We ran vdW-DF2 on AgAl4 [R-3m] and found that its cell volume (hexagonal axes) is 265.9 Å³ and its number of atoms in the cell is 15. We ran PET-OMat-S (machine-learned potential) on NiAg2Al3 [P4/mmm] and found that its unit cell volume is 90.59 Å³ and its number of formula units Z is 1. When LiSr2AuO4 [P4/mmm] is calculated with r²SCAN, the conventional cell volume is 111.7 Å³, the number of atoms in the cell is 8 and the volume per atom is 13.97 Å³. We ran r²SCAN on CdZnSe2 [P3m1] and found that its volume of the conventional unit cell is 102.8 Å³ and its number of formula units Z is 1. We ran r²SCAN on YAg8 [I4/mmm] and found that its unit cell volume is 335.0 Å³, its number of atoms in the cell is 18 and its volume per atom is 18.61 Å³. We ran MACE-MPA-0 (machine-learned potential) on Cd2MoC2 [Imm2] and found that its cell volume (10 atoms) is 186.6 Å³ and its volume per atom is 18.66 Å³. We ran GGA-PBE on LaHf3TaO10 [Cm] and found that its cell volume is 442.5 Å³ and its number of formula units Z is 2. When La2Rh [R-3m] is calculated with GGA-PBEsol, the conventional cell volume (hexagonal axes, 9 atoms) is 266.9 Å³. When HoInCl6 [R-3] is calculated with r2SCAN+rVV10, the volume of the unit cell (hexagonal axes) is 610.1 Å³ and the number of atoms in the cell is 24. When Sc2S2Se [P-3m1] is calculated with PBE+D3(BJ), the conventional cell volume is 135.2 Å³ and the number of formula units Z is 1. When Eu4MgSe2Te3 [R3m] is calculated with r²SCAN, the unit cell volume (hexagonal axes, Z = 3) is 923.9 Å³. We ran r2SCAN+rVV10 on CsGaBiH [P3m1] and found that its cell volume V is 117.0 Å³ and its number of formula units Z is 1. We ran r²SCAN on K2(ClF4)(HF2) [P-1] and found that its volume of the unit cell is 150.6 Å³ and its number of atoms in the cell is 10. When tetragonal CaTiO3 is calculated with PET-OMat-S (machine-learned potential), the volume of the unit cell is 229.9 Å³ and the number of formula units Z is 4. When PNbO4 [I41/a] is calculated with SevenNet-0 (machine-learned potential), the unit cell volume (24 atoms) is 236.7 Å³. When K2PbF6 [P-3m1] is calculated with SevenNet-0 (machine-learned potential), the volume of the conventional unit cell (Z = 1) is 155.2 Å³. When IrCu3Ag2 [P-3m1] is calculated with r²SCAN, the volume of the conventional unit cell is 83.70 Å³ and the number of atoms in the cell is 6. When ZrPdAg [I4mm] is calculated with r²SCAN, the conventional cell volume is 107.8 Å³, the number of formula units Z is 2 and the volume per atom is 17.97 Å³. We ran SCAN on RuSi2 [Fm-3m] and found that its cell volume is 178.0 Å³ and its number of atoms in the cell is 12. We ran r²SCAN on Sr2Pt3ZnSn4 [P-4m2] and found that its volume of the conventional unit cell is 232.7 Å³ and its number of atoms in the cell is 10. When TiNi2Al5 [P2/m] is calculated with HSE12s, the volume of the conventional unit cell is 112.4 Å³ and the number of atoms in the cell is 8. We ran HSE on AgInGeSe4 [I-4] and found that its unit-cell volume is 377.5 Å³ and its number of formula units Z is 2. We ran PET-OMat-S (machine-learned potential) on K2SCl4Br2 [I4/mmm] and found that its unit-cell volume is 527.1 Å³, its number of formula units Z is 2 and its volume per atom is 29.28 Å³. When CuAl2Cr3Se8 [R3m] is calculated with r²SCAN, the volume of the conventional unit cell (hexagonal axes, Z = 3) is 867.7 Å³.